Calculated properties

Calculations on Al24 O40 Zn3 (Cm) with r²SCAN yield a PDOS(E$_F$) of zinc 3d orbitals per eV per atom of Zn of 0.15, a PDOS(E$_F$) of aluminum 3p orbitals per eV per atom of Al of 0.002 and a PDOS(E$_F$) of oxygen 2p orbitals per eV per atom of O of 0.21.
Calculations on La2Y2In3 (Cmmm) with r²SCAN yield a PDOS(E$_F$) of lanthanum 5d orbitals per eV per atom of La of 0.93, a PDOS(E$_F$) of lanthanum 4f orbitals per eV per atom of La of 0.079, a PDOS(E$_F$) of yttrium 4d orbitals per eV per atom of Y of 0.53, a PDOS(E$_F$) of indium 5s orbitals per eV per atom of In of 0.034 and a PDOS(E$_F$) of indium 5p orbitals per eV per atom of In of 0.21.
With r²SCAN, we obtain for Al1 Gd1 Pt1 (Pnma) a PDOS(E$_F$) of gadolinium 5d orbitals per eV per atom of Gd of 0.56, a PDOS(E$_F$) of gadolinium 4f orbitals per eV per atom of Gd of 0.036, a PDOS(E$_F$) of platinum 5d orbitals per eV per atom of Pt of 0.14 and a PDOS(E$_F$) of aluminum 3p orbitals per eV per atom of Al of 0.44.
With r²SCAN, we obtain for Ir1 K2 O12 Ta3 (R$\bar{3}$m) a PDOS(E$_F$) of iridium 5d orbitals per eV per atom of Ir of 1.59, a PDOS(E$_F$) of tantalum 5d orbitals per eV per atom of Ta of 0.027 and a PDOS(E$_F$) of oxygen 2p orbitals per eV per atom of O of 0.29.
With r²SCAN, we obtain for TaNbCAs (P63mc) a PDOS(E$_F$) of tantalum 5d orbitals per eV per atom of Ta of 0.42, a PDOS(E$_F$) of niobium 4d orbitals per eV per atom of Nb of 0.55, a PDOS(E$_F$) of carbon 2p orbitals per eV per atom of C of 0.075, a PDOS(E$_F$) of arsenic 4s orbitals per eV per atom of As of 0.014 and a PDOS(E$_F$) of arsenic 4p orbitals per eV per atom of As of 0.15.
Calculations on Au3 Pd4 V2 (C2/m) with r²SCAN yield a PDOS(E$_F$) of vanadium 3d orbitals per eV per atom of V of 1.29, a PDOS(E$_F$) of palladium 4d orbitals per eV per atom of Pd of 0.38 and a PDOS(E$_F$) of gold 5d orbitals per eV per atom of Au of 0.12.
With r²SCAN, we obtain for Ca1 Ga4 In1 (P6/mmm) a PDOS(E$_F$) of calcium 3d orbitals per eV per atom of Ca of 0.32, a PDOS(E$_F$) of indium 5s orbitals per eV per atom of In of 0.14, a PDOS(E$_F$) of indium 5p orbitals per eV per atom of In of 0.15, a PDOS(E$_F$) of gallium 4s orbitals per eV per atom of Ga of 0.046 and a PDOS(E$_F$) of gallium 4p orbitals per eV per atom of Ga of 0.29.
Calculations on Nb2 Se8 Ta1 W1 (Imm2) with r2SCAN+rVV10 yield a PDOS(E$_F$) of tantalum 5d orbitals per eV per atom of Ta of 0.73, a PDOS(E$_F$) of niobium 4d orbitals per eV per atom of Nb of 0.27, a PDOS(E$_F$) of tungsten 5d orbitals per eV per atom of W of 0.85 and a PDOS(E$_F$) of selenium 4p orbitals per eV per atom of Se of 0.074.
With r²SCAN, we obtain for Ag1 P2 Pd5 (Immm) a PDOS(E$_F$) of palladium 4d orbitals per eV per atom of Pd of 0.29, a PDOS(E$_F$) of silver 4d orbitals per eV per atom of Ag of 0.041 and a PDOS(E$_F$) of phosphorus 3p orbitals per eV per atom of P of 0.53.
Calculations on 9R-BaRhO$_3$ with r²SCAN yield a PDOS(E$_F$) of barium 5d orbitals per eV per atom of Ba of 0.050, a PDOS(E$_F$) of rhodium 4d orbitals per eV per atom of Rh of 0.69 and a PDOS(E$_F$) of oxygen 2p orbitals per eV per atom of O of 0.17.
With r²SCAN, we obtain for Rh2 Sc3 Si4 (C2/m) a PDOS(E$_F$) of scandium 3d orbitals per eV per atom of Sc of 0.75, a PDOS(E$_F$) of rhodium 4d orbitals per eV per atom of Rh of 0.52 and a PDOS(E$_F$) of silicon 3p orbitals per eV per atom of Si of 0.24.
With r²SCAN, we obtain for B6 Mo2 Ta3 (Cmmm) a PDOS(E$_F$) of tantalum 5d orbitals per eV per atom of Ta of 0.61, a PDOS(E$_F$) of molybdenum 4d orbitals per eV per atom of Mo of 0.78 and a PDOS(E$_F$) of boron 2p orbitals per eV per atom of B of 0.092.
With r²SCAN, we obtain for Ni3 Ru1 Y4 (P4/mmm) a PDOS(E$_F$) of yttrium 4d orbitals per eV per atom of Y of 0.40, a PDOS(E$_F$) of nickel 3d orbitals per eV per atom of Ni of 0.38 and a PDOS(E$_F$) of ruthenium 4d orbitals per eV per atom of Ru of 0.22.
Calculations on Ca2PtAuAl4 (Amm2) with r²SCAN yield a PDOS(E$_F$) of calcium 3d orbitals per eV per atom of Ca of 0.36, a PDOS(E$_F$) of platinum 5d orbitals per eV per atom of Pt of 0.16, a PDOS(E$_F$) of gold 5d orbitals per eV per atom of Au of 0.066 and a PDOS(E$_F$) of aluminum 3p orbitals per eV per atom of Al of 0.38.
With r²SCAN, we obtain for As1 Pd1 Pt14 (Amm2) a PDOS(E$_F$) of palladium 4d orbitals per eV per atom of Pd of 0.95, a PDOS(E$_F$) of platinum 5d orbitals per eV per atom of Pt of 1.04, a PDOS(E$_F$) of arsenic 4s orbitals per eV per atom of As of 0.12 and a PDOS(E$_F$) of arsenic 4p orbitals per eV per atom of As of 0.22.
With r²SCAN, we obtain for Cu1 In4 Ir1 Sc2 (Amm2) a PDOS(E$_F$) of scandium 3d orbitals per eV per atom of Sc of 0.72, a PDOS(E$_F$) of iridium 5d orbitals per eV per atom of Ir of 0.30, a PDOS(E$_F$) of copper 3d orbitals per eV per atom of Cu of 0.063, a PDOS(E$_F$) of indium 5s orbitals per eV per atom of In of 0.026 and a PDOS(E$_F$) of indium 5p orbitals per eV per atom of In of 0.25.